{"compound": "HfZr2In3", "space_group": "#65", "method": "r2SCAN", "nearest neighbours (Hf–Zr) [Å]": 3.12, "nearest neighbours (Zr–In) [Å]": 3.12, "nearest neighbours (In–In) [Å]": 3.13}
{"compound": "La3(SeO3)4F", "space_group": "#186", "method": "r2SCAN", "nearest neighbours (Se–O) [Å]": 1.70, "nearest neighbours (La–F) [Å]": 2.45}
{"compound": "LiLaSn2", "space_group": "#63", "method": "r2SCAN", "nearest neighbours (Li–Sn) [Å]": 2.55, "nearest neighbours (La–Sn) [Å]": 3.46}
{"compound": "Rb2K3OsO6", "space_group": "C2/m", "method": "r2SCAN", "nearest neighbours (Os–O) [Å]": 1.86, "nearest neighbours (K–O) [Å]": 2.60, "nearest neighbours (Rb–O) [Å]": 2.77}
{"compound": "Sc4AuZnGa2", "space_group": "#166", "method": "r2SCAN", "nearest neighbours (Sc–Ga) [Å]": 2.86, "nearest neighbours (Sc–Au) [Å]": 2.90, "nearest neighbours (Sc–Zn) [Å]": 2.91}
{"compound": "PbNpZrO6", "space_group": "#163", "method": "r2SCAN", "nearest neighbours (Np–O) [Å]": 2.07, "nearest neighbours (Zr–O) [Å]": 2.11, "nearest neighbours (Pb–O) [Å]": 2.58}
{"compound": "BaDy2O4", "space_group": "Pnma", "method": "r2SCAN", "nearest neighbours (Dy–O) [Å]": 2.25, "nearest neighbours (Ba–O) [Å]": 2.71}
{"compound": "HgAsO3", "space_group": "#162", "method": "r2SCAN", "nearest neighbours (As–O) [Å]": 1.84, "nearest neighbours (Hg–O) [Å]": 2.40}
{"compound": "Li2PdO3", "space_group": "#12", "method": "r2SCAN", "nearest neighbours (Pd–O) [Å]": 2.01, "nearest neighbours (Li–O) [Å]": 2.06}
{"compound": "La4YSe5", "space_group": "#87", "method": "r2SCAN+rVV10", "nearest neighbours (Y–Se) [Å]": 2.89, "nearest neighbours (La–Se) [Å]": 3.02}
{"compound": "XeF3", "space_group": "#14", "method": "r2SCAN+rVV10", "nearest neighbours (Xe–F) [Å]": 1.96}
{"compound": "ZrVSe4", "space_group": "#12", "method": "r2SCAN+rVV10", "nearest neighbours (V–Se) [Å]": 2.54, "nearest neighbours (Zr–Se) [Å]": 2.65}
{"compound": "Hf2NbCo2", "space_group": "#71", "method": "r2SCAN", "nearest neighbours (Nb–Co) [Å]": 2.39, "nearest neighbours (Hf–Co) [Å]": 2.79}
{"compound": "CoFeCl4", "space_group": "#112", "method": "r2SCAN+U+rVV10", "nearest neighbours (Co–Cl) [Å]": 2.28, "nearest neighbours (Fe–Cl) [Å]": 2.32}
{"compound": "Ca2Rh5InP2", "space_group": "P4/mbm", "method": "r2SCAN", "nearest neighbours (Rh–P) [Å]": 2.33, "nearest neighbours (Ca–P) [Å]": 2.80, "nearest neighbours (Rh–In) [Å]": 2.85}
{"compound": "Lu6MoSb2", "space_group": "#189", "method": "r2SCAN+rVV10", "nearest neighbours (Lu–Mo) [Å]": 2.84, "nearest neighbours (Lu–Sb) [Å]": 3.07}
{"compound": "Y2Ru3Rh", "space_group": "R-3m", "method": "r2SCAN", "nearest neighbours (Ru–Ru) [Å]": 2.60, "nearest neighbours (Ru–Rh) [Å]": 2.71, "nearest neighbours (Y–Rh) [Å]": 3.06}
{"compound": "cerium oxychloride", "space_group": "#129", "method": "r2SCAN+U", "nearest neighbours (Ce–O) [Å]": 2.37, "nearest neighbours (Ce–Cl) [Å]": 3.16}
{"compound": "LiTl2MnBr5", "space_group": "#36", "method": "r2SCAN+U+rVV10", "nearest neighbours (Li–Br) [Å]": 2.44, "nearest neighbours (Mn–Br) [Å]": 2.64, "nearest neighbours (Tl–Br) [Å]": 3.18}
{"compound": "Gd2ICl5", "space_group": "#6", "method": "r2SCAN+rVV10", "nearest neighbours (Gd–Cl) [Å]": 2.74, "nearest neighbours (Gd–I) [Å]": 3.13}
{"compound": "Ca2Au4InSi3", "space_group": "#115", "method": "r2SCAN", "nearest neighbours (Au–Si) [Å]": 2.39, "nearest neighbours (Au–In) [Å]": 2.72, "nearest neighbours (Ca–Si) [Å]": 3.24}
{"compound": "Mg5Pt6Au", "space_group": "#71", "method": "r2SCAN", "nearest neighbours (Mg–Pt) [Å]": 2.68, "nearest neighbours (Pt–Au) [Å]": 2.82}
{"compound": "CaAc2CoO6", "space_group": "#14", "method": "r2SCAN+U", "nearest neighbours (Co–O) [Å]": 1.88, "nearest neighbours (Ca–O) [Å]": 2.23, "nearest neighbours (Ac–O) [Å]": 2.54}
{"compound": "copper(I) oxide", "space_group": "#74", "method": "r2SCAN", "nearest neighbours (Cu–O) [Å]": 1.85}